{"formula": "GaInP2", "sg": "#156", "xc": "DFT (r2SCAN)", "unit cell volume [Å³]": 92.23, "number of formula units Z": 1}
{"formula": "InGaNSb", "sg": "#156", "xc": "PBE+D4", "unit cell volume (4 atoms) [Å³]": 87.45}
{"formula": "Sn3GeSi2", "sg": "#21", "xc": "SCAN", "unit cell volume (Z = 4) [Å³]": 665.4}
{"formula": "cubic SrF2", "xc": "LAK", "unit cell volume (Z = 4) [Å³]": 196.6, "volume per atom [Å³]": 16.38}